Simulation summary

## Hg₂Ag₄SeSI₄ [Cm]
evGW@r²SCAN results
calculated energy gap: 2.9 eV

## TlMnScTe3 [Cmcm]
HSE06 results
calculated energy gap: 1.7 eV

## TiHf₂N₂(001) surface [C2/m], 11.3 Å thick film
HSE06 results
calculated energy gap: 0.0 eV

## SnAg₅(100) surface [Cmmm], 4.2 Å thick film
HSE06 results
calculated energy gap: 0.0 eV

## Ir₂FeW [I4/mmm]
r2SCAN results
calculated energy gap: 0.0 eV

## SiSb₄Se₇ [P3̄m1]
r2SCAN results
calculated energy gap: 0.2 eV

## Ba₄AsI₂Cl [P2/m]
HSE06 results
calculated energy gap: 0.0 eV

## YGdI₆ [C2]
HSE06 results
calculated energy gap: 3.4 eV

## HgBa₂S₅ [Pnma], geometry from r2SCAN plus rVV10 nonlocal correlation
HISS results
calculated energy gap: 3.1 eV

## C₁₀H₁₀Cl₂N₂ [P1̄]
HSE06 results
calculated energy gap: 4.5 eV

## YSiGe [P6/mmm]
AM05 results
calculated energy gap: 0.0 eV

## Ba₃P₂Se₈ [P2₁/c]
r²SCAN+rVV10 results
calculated energy gap: 1.5 eV

## Zn₄MnZr₅ [P4/mmm]
r2SCAN results
calculated energy gap: 0.0 eV

## FrRbTe5 [Cm]
r²SCAN+rVV10 results
calculated energy gap: 0.6 eV

## Cu₉BaGe₄ [I4/mcm]
r2SCAN results
calculated energy gap: 0.0 eV

## Au₂NiCo₃Mn₂N [Fmm2]
HSE06 results
calculated energy gap: 0.0 eV

## VTi₂MgO₆ [R3]
HSE06 results
calculated energy gap: 1.5 eV

## HgCd2Te3 [Cm], on the lattice of HgZn2Te3
HSE06 results
calculated energy gap: 1.5 eV

## YHSe [P6̄m2]
HSE06 results
calculated energy gap: 2.3 eV

## AlMg₂Y₃ [P4/mmm], in the Y₃Ag₂Al lattice
PBEsol results
calculated energy gap: 0.0 eV

## PbSr₃Te₄(110) surface [P4/mmm], 6.6 Å thick film
r2SCAN results
calculated energy gap: 2.2 eV

## Bi₂CaLi₄ [R3̄m], in the Li₄CaSb₂ lattice
r²SCANh results
calculated energy gap: 1.2 eV

## In₂NaRbBr₄ [P2/m]
PBEsol results
calculated energy gap: 2.0 eV

## InAuZr [F4̄3m]
MN12-SX results
calculated energy gap: 0.9 eV